Compound & Space group & Method & Remark & Result \\
\hline
Ag1 As1 O3 & No. 182 & r2SCAN & - & volume of the conventional unit cell (Z = 4) 238.4 Å³; volume per atom 11.92 Å³ \\
W2As3 & C2/m & r2SCAN & - & volume of the conventional unit cell 355.0 Å³; number of formula units Z 4; volume per atom 17.75 Å³ \\
Cr1 Si3 Ti4 & No. 140 & r2SCAN & - & volume of the conventional unit cell 465.3 Å³; number of formula units Z 4 \\
Hf6Co4Si3Ge3 & Amm2 & r2SCAN & - & volume of the conventional unit cell (32 atoms) 491.7 Å³ \\
AgCrZrS4 & P2/m & PBE & - & volume of the conventional unit cell 144.7 Å³; number of atoms in the cell 7 \\
Sb2RuFeO6 & Pmm2 & PBEsol & doubtful & volume of the conventional unit cell (10 atoms) 127.4 Å³; volume per atom 12.74 Å³ \\
Sn2TaO2F5 & P-1 & r2SCAN+rVV10 & - & volume of the conventional unit cell 314.0 Å³; number of formula units Z 2; volume per atom 15.70 Å³ \\
B1 Ba2 In1 Se5 & No. 26 & PBE & - & volume of the conventional unit cell 550.4 Å³; number of formula units Z 2 \\
Ag1 Cl4 Co1 Cs1 & No. 11 & r2SCAN+U+rVV10 & - & volume of the conventional unit cell (14 atoms) 378.7 Å³ \\
Al2 Sn1 Ta5 & No. 69 & r2SCAN & - & volume of the conventional unit cell 1125 Å³; number of atoms in the cell 64; volume per atom 17.58 Å³ \\
tetragonal molybdenum digermanide & - & HSEsol & - & volume of the conventional unit cell 87.16 Å³; number of formula units Z 2 \\
Ce1 Ge2 Ti1 & No. 14 & r2SCAN & - & volume of the conventional unit cell (Z = 12) 983.5 Å³; volume per atom 20.49 Å³ \\
indium monotelluride (InTe) & No. 160 & PBE+D3(BJ) & - & volume of the conventional unit cell (hexagonal axes) 422.1 Å³; number of formula units Z 6; volume per atom 35.17 Å³ \\
As1 Bi1 H4 Si4 & No. 160 & HSE06+D3 & - & volume of the conventional unit cell (hexagonal axes) 545.4 Å³; number of formula units Z 3 \\
Be1 S2 Se1 Zn2 & No. 119 & PBEsol & - & volume of the conventional unit cell (Z = 2) 220.4 Å³ \\
Bi4 Cs2 O11 & No. 12 & r2SCAN & - & volume of the conventional unit cell (Z = 4) 1271 Å³ \\
Ag1 Au1 Br2 Cu1 I2 & No. 39 & r2SCAN & - & volume of the conventional unit cell (28 atoms) 857.9 Å³; volume per atom 30.64 Å³ \\
Fe1 Sc5 Zn4 & No. 123 & PBEsol & - & volume of the conventional unit cell (Z = 1) 172.5 Å³ \\
MgAg2GeS4 & I-42m & r2SCAN & - & volume of the conventional unit cell 358.3 Å³; number of formula units Z 2; volume per atom 22.39 Å³ \\
K1 Na1 Pd1 Te2 & No. 36 & r2SCAN+rVV10 & - & volume of the conventional unit cell (20 atoms) 592.4 Å³; volume per atom 29.62 Å³ \\
Ca1 Ga4 Mg2 & No. 139 & PBEsol & - & volume of the conventional unit cell (14 atoms) 276.5 Å³; volume per atom 19.75 Å³ \\
I6 Pb2 Zn1 & No. 162 & r2SCAN+D3(BJ) & - & volume of the conventional unit cell (Z = 1) 360.9 Å³; volume per atom 40.10 Å³ \\
Li1 Mn1 S2 & No. 166 & PBE & not the ground state & volume of the conventional unit cell (hexagonal axes) 195.1 Å³; number of formula units Z 3 \\
Os1 Ru1 Si4 & No. 8 & r2SCAN & - & volume of the conventional unit cell (12 atoms) 168.4 Å³ \\
Ga1 Ir1 V6 & No. 200 & PBEsol & - & volume of the conventional unit cell (Z = 1) 105.4 Å³ \\
ordered Sr₀.₅Ca₀.₅ScNO & No. 6 & PBEsol & - & volume of the conventional unit cell 130.6 Å³; number of atoms in the cell 8 \\
Zr3Hg & Pm-3n & r2SCAN & - & volume of the conventional unit cell 174.2 Å³; number of atoms in the cell 8 \\
As2 Ga5 P3 & No. 160 & GFN1-xTB (tight binding) & - & volume of the conventional unit cell (hexagonal axes) 691.4 Å³; number of formula units Z 3 \\
Nb3Mo2Ru5 & P4/mmm & PBEsol & - & volume of the conventional unit cell 150.3 Å³; number of atoms in the cell 10 \\
B2 La1 O6 Ti1 & No. 148 & r2SCAN & - & volume of the conventional unit cell (hexagonal axes, 30 atoms) 344.4 Å³ \\
MgTiF6 & Fm-3m & PBEsol & - & volume of the conventional unit cell (32 atoms) 457.1 Å³ \\
Ga1 In2 N4 Y1 & No. 6 & r2SCAN & - & volume of the conventional unit cell 120.4 Å³; number of atoms in the cell 8 \\